DFT results

crystal	symmetry	system	method	result
Rh2IrSn4	C2/m	-	r2SCAN meta-GGA	energy above the convex hull 48 meV atom⁻¹; E_coh 4.79 eV per atom; DOS at EF 0.40 per eV per atom; unrenormalised electronic heat capacity coefficient 6.58 mJ/(mol K²); mass per unit volume 9.84 g/cc; heat of formation with spin-orbit effects included -0.350 eV per atom
Ag2CuNiIn4	P-6m2	superlattice, 1/1 stacking	PBEsol+DMFT	Sommerfeld coefficient 9.576 mJ/(mol K²)
Ca3Ag2Au	P4/mmm	-	r2SCAN meta-GGA	energy above the convex hull 33 meV atom⁻¹; E_coh 3.03 eV per atom; DOS at EF 0.78 per eV per atom; unrenormalised electronic heat capacity coefficient 10.98 mJ/(mol K²); mass per unit volume 6.02 g/cc; heat of formation with spin-orbit effects included -0.464 eV per atom
La3IrAs	Cmcm	-	r2SCAN+rVV10	energy above the convex hull 112 meV atom⁻¹; E_coh 5.68 eV per atom; DOS at EF 0.69 per eV per atom; unrenormalised electronic heat capacity coefficient 8.15 mJ/(mol K²); mass per unit volume 7.78 g/cc; heat of formation with spin-orbit effects included -0.996 eV per atom
Nb2Ru3Pt3	Pmmm	-	r2SCAN meta-GGA	energy above the convex hull 0.0 meV atom⁻¹; E_coh 6.64 eV per atom; DOS at EF 0.44 per eV per atom; unrenormalised electronic heat capacity coefficient 8.24 mJ/(mol K²); mass per unit volume 14.93 g/cc; heat of formation with spin-orbit effects included -0.536 eV per atom
ScFe4Sn6	I-42m	-	r2SCAN meta-GGA	energy above the convex hull 180 meV atom⁻¹; E_coh 3.79 eV per atom; DOS at EF 0.40 per eV per atom; unrenormalised electronic heat capacity coefficient 10.4 mJ/(mol K²); mass per unit volume 7.39 g/cc; heat of formation with spin-orbit effects included 0.053 eV per atom
W3RuIr2	P4/mmm	-	r2SCAN meta-GGA	energy above the convex hull 70 meV atom⁻¹; E_coh 7.57 eV per atom; DOS at EF 0.58 per eV per atom; unrenormalised electronic heat capacity coefficient 8.22 mJ/(mol K²); mass per unit volume 19.34 g/cc; heat of formation with spin-orbit effects included -0.155 eV per atom
PdBiSb	P4/nmm	-	r2SCAN+rVV10	energy above the convex hull 53 meV atom⁻¹; E_coh 3.50 eV per atom; DOS at EF 0.29 per eV per atom; unrenormalised electronic heat capacity coefficient 2.07 mJ/(mol K²); mass per unit volume 9.79 g/cc; heat of formation with spin-orbit effects included -0.211 eV per atom
MgCu2SiTe4	I-42m	-	DFT (PBEsol)	lowest q = 0 optical phonon frequency ν_opt (minus sign if imaginary) 42.91 1/cm; average linear thermal expansion coefficient at 300 K 6.317 ×10⁻⁶ K⁻¹; Grüneisen constant γ at 300 K 0.719; isobaric heat capacity Cp at T = 300 K 188.88 J/(mol K); third-law entropy at 298.15 K 309.68 J/(mol K)
DyFeB4	Cmmm	-	r2SCAN, harmonic, at constant volume	molar heat capacity at constant volume at 298 K (harmonic, r²SCAN) 97.2 J/(mol K)
CdAl2	P-3m1	-	r2SCAN, harmonic, at constant volume	molar heat capacity at constant volume at 298 K (harmonic, r²SCAN) 70.5 J/(mol K)
Cu4AgZn8	I4/mmm	-	r2SCAN meta-GGA	energy above the convex hull 38 meV atom⁻¹; E_coh 2.40 eV per atom; DOS at EF 0.19 per eV per atom; unrenormalised electronic heat capacity coefficient 5.9 mJ/(mol K²); mass per unit volume 8.25 g/cc
Ca5Au6In	Immm	-	r2SCAN meta-GGA	energy above the convex hull 60 meV atom⁻¹; E_coh 3.54 eV per atom; DOS at EF 0.50 per eV per atom; unrenormalised electronic heat capacity coefficient 14.2 mJ/(mol K²); mass per unit volume 9.08 g/cc; heat of formation with spin-orbit effects included -0.756 eV per atom
Ta3Nb4Zn	P4/mmm	-	r2SCAN meta-GGA	energy above the convex hull 36 meV atom⁻¹; E_coh 6.40 eV per atom; DOS at EF 1.14 per eV per atom; unrenormalised electronic heat capacity coefficient 21.44 mJ/(mol K²); mass per unit volume 11.63 g/cc; heat of formation with spin-orbit effects included -0.016 eV per atom
KZnBe3F9	P-6c2	-	r2SCAN meta-GGA	heat capacity Cv at 50 K 56 J/(mol K); heat capacity Cv at 100 K 126 J/(mol K); heat capacity Cv at 200 K 211 J/(mol K); heat capacity Cv at 298 K 259 J/(mol K); heat capacity Cv at 600 K 318 J/(mol K); heat capacity Cv at 1000 K 337 J/(mol K)
BaIn4Ga3	P4/mmm	-	r2SCAN meta-GGA	energy above the convex hull 4 meV atom⁻¹; E_coh 2.84 eV per atom; DOS at EF 0.25 per eV per atom; unrenormalised electronic heat capacity coefficient 4.72 mJ/(mol K²); mass per unit volume 6.53 g/cc